Calculated properties

r2SCAN+D4 run on trigonal Sc₂TeO₆ (P321) finished: total spin moment = 0.00 μB/formula unit
GGA-PBE run on tetragonal Co₄Fe (I4/mmm) finished: total spin moment = 9.01 μB/formula unit
GGA-PBE run on C1b CoMnSb finished: total spin moment = 3.00 μB/formula unit
r²SCAN run on GeP2 (Pnma) finished: total spin moment = 0.00 μB/formula unit
r²SCAN run on hexagonal Pb₃CuY₅ (P6₃/mcm) finished: total spin moment = 0.00 μB/formula unit
r²SCAN run on monoclinic Zn₉Mn₃Y (C2/m) (remark: not the ground state) finished: total spin moment = 11.09 μB/formula unit
HSE run on OsSb2O6 (C2/c) finished: total spin moment = 0.00 μB/formula unit
GGA-PBEsol run on tetragonal Be₃Fe (P4/mmm) (remark: not the ground state) finished: total spin moment = 0.00 μB/formula unit
r2SCAN+rVV10 run on tetragonal PdCu₃SbSe₅ (P4mm) finished: total spin moment = 0.00 μB/formula unit
r2SCANh run on triclinic Ta₂TiO₄N₂ (P-1) finished: total spin moment = 0.00 μB/formula unit
r2SCAN+rVV10 run on tetragonal ReGd₄Br₄ (P4/ncc) finished: total spin moment = 29.00 μB/formula unit
PBE+U run on triclinic V₃RbP₅O₁₉ (P1) (remark: another spin order may be lower) finished: total spin moment = 1.01 μB/formula unit
r²SCAN run on Cu2CdGeTeS3 (Cm) finished: total spin moment = 0.00 μB/formula unit
r2SCAN+rVV10 run on orthorhombic GaHg₂MgCuTe₅ (C222₁) finished: total spin moment = 0.00 μB/formula unit
r²SCAN run on rhombohedral TaTiC₂ (R-3m) finished: total spin moment = 0.00 μB/formula unit
r2SCAN+U run on tetragonal W₂Nb₂Cr₅O₁₈ (P4₂nm) finished: total spin moment = 4.00 μB/formula unit
HSE run on V2GaS4 (I41/amd) finished: total spin moment = 0.00 μB/formula unit
r²SCAN run on tetragonal SnGeO₄ (I4₁md) finished: total spin moment = 0.00 μB/formula unit
GGA-PBEsol run on Fe3Pd3Ni2 (Pmmm) finished: total spin moment = 11.00 μB/formula unit
r²SCAN run on triclinic Ir₂Al₂La₃SrO₁₂ (P1) finished: total spin moment = 0.99 μB/formula unit
GGA-PBE run on Rh4B (Pm-3m) finished: total spin moment = 0.96 μB/formula unit
r²SCAN run on orthorhombic Te₂SeO₇ (Pmn2₁) finished: total spin moment = 0.00 μB/formula unit
r2SCAN+rVV10 run on trigonal AgRa₆S₅ (P-3m1) finished: total spin moment = 0.00 μB/formula unit
optB88-vdW run on monoclinic Mn₂NbTe₆ (C2/m) (remark: another spin order may be lower) finished: total spin moment = 4.12 μB/formula unit
r2SCAN+rVV10 run on trigonal Zr₄Sc₃CsN₈ (P3m1) finished: total spin moment = 0.00 μB/formula unit
MS-B86bl run on tetragonal AlNiCoNb (P4₂/mmc) (remark: doubtful; another spin order may be lower) finished: total spin moment = 1.39 μB/formula unit
HSEsol run on tetragonal Nb₂Bi₂BaO₉ (I4/mmm) finished: total spin moment = 0.00 μB/formula unit
r2SCAN+rVV10 run on GdIrSn (P-62m) (remark: the magnetic order is undecided) finished: total spin moment = 7.30 μB/formula unit
r²SCAN run on monoclinic Mo₂AgTmO₈ (P2/c) (remark: 4f moments left out) finished: total spin moment = 0.00 μB/formula unit
r2SCAN+rVV10 run on tetragonal Al₃CdSb₅ (P-4) finished: total spin moment = 0.00 μB/formula unit
GGA-PBEsol run on orthorhombic RhIr₂Cr (Ama2) finished: total spin moment = 0.38 μB/formula unit
r²SCAN run on monoclinic NbLaO₄ (P2₁) finished: total spin moment = 0.00 μB/formula unit